Simulation summary

Formula & Space group & System & Method & Remark & Result \\
\hline
Mn2Ti2CSi2 & I4/mmm & - & r²SCAN & doubtful & lowest optical phonon at the zone centre (negative if imaginary) 151.9 cm⁻¹ \\
monoclinic Zn5Ag2 & C2/m, No. 12 & - & r²SCAN & - & formation energy 0.0 eV per atom \\
perovskite erbium chromite & - & - & r2SCAN+U shifted to the HSE06 gap & - & refractive index at 589 nm (along a) 2.15; refractive index at 589 nm (along b) 2.11; refractive index at 589 nm (along c) 2.13 \\
orthorhombic V2TaO6 & Amm2, No. 38 & - & r2SCAN+U & - & shear modulus 111 GPa; Young's modulus 283 GPa; Poisson ratio 0.28; density 6.55 g/cm³; hydrostatic bulk modulus 212 GPa; universal anisotropy index 0.93 \\
rhombohedral BaSiF & R-3m, No. 166 & - & PET-MAD-S 1.6 (machine-learned potential) & - & formation energy -2.3 eV per atom \\
monoclinic CoFeAs6 & C2/m, No. 12 & - & HSE & - & theoretical band gap 0.0 eV \\
RbAg2FeV2O8 & P-3 & - & r2SCAN+U & - & vibrational free energy (50 K) 60 meV/atom; vibrational free energy (100 K) 57 meV/atom; vibrational free energy (200 K) 43 meV/atom; vibrational free energy (298 K) 21 meV/atom; vibrational free energy (600 K) -83 meV/atom; vibrational free energy (1000 K) -278 meV/atom \\
tetragonal Zn2Pt9Ta & P4/mmm, No. 123 & - & r²SCAN & - & interband ε2 (3 eV) 18; interband ε2 (5 eV) 7.3 \\
HfZr2Cu & P4/mmm & +1.6% biaxial strain in the (001) plane & HSE & without LO-TO splitting & highest zone-center phonon frequency 168 cm⁻¹ \\
rhombohedral Ga2Zn2Pt2Sc & R-3m, No. 166 & - & r²SCAN & - & states at the Fermi level 0.47 per eV per atom \\
hexagonal GeSi3 & P-6m2, No. 187 & (0001) biaxial strain, ε = -2% & HSE & - & theoretical smallest direct gap 1.806 eV \\
orthorhombic FeUSi & Pnma, No. 62 & Zr replacing U (ZrU), Zr doping level: 25% & r²SCAN & doubtful: the cells may be in different spin or electronic states, so their differences needn't come from the stated change & density of states within about 0.4 eV of the Fermi level 0.933 states/eV per atom \\